Formula	Space group	Method	Result
Ca5Au4In	P4/mmm, no. 123	PBEsol	conventional cell volume (Z = 1) 236.0 Å³
ScTaO4	P-4m2	PBEsol	conventional cell volume 62.31 Å³; number of atoms in the cell 6; volume per atom 10.39 Å³
BiRuTaO7	P-1, no. 2	r²SCAN+rVV10	conventional cell volume (Z = 2) 252.2 Å³; volume per atom 12.61 Å³
CaCoSn	P4/nmm, no. 129	HSE06	conventional cell volume 144.4 Å³; number of formula units Z 2; volume per atom 24.07 Å³
Ga7P3As2Sb2	R3m	PET-OMat-S (machine-learned potential)	conventional cell volume (hexagonal axes, Z = 3) 1016 Å³; volume per atom 24.18 Å³
CaPtZn2Ge	Imm2	r2SCAN	conventional cell volume (Z = 2) 183.9 Å³; volume per atom 18.39 Å³
Ca6SnN2Se	P4/mmm, no. 123	HSE06	conventional cell volume (Z = 1) 225.4 Å³
ZnAlBSe4	I-4, no. 82	PBEsol	conventional cell volume 300.8 Å³; number of atoms in the cell 14
YBiO4	P2/c, no. 13	r²SCAN+rVV10	conventional cell volume (Z = 2) 155.9 Å³
Ti2Rh3Pt3	Pmmm, no. 47	r2SCAN	conventional cell volume (8 atoms) 115.4 Å³
Y2Ir3Cu	R-3m, no. 166	r2SCAN	conventional cell volume (hexagonal axes) 312.5 Å³; number of atoms in the cell 18; volume per atom 17.36 Å³
silver aluminum selenide (AgAlSe2)	P42/m, no. 84	HSE06	conventional cell volume 262.2 Å³; number of atoms in the cell 8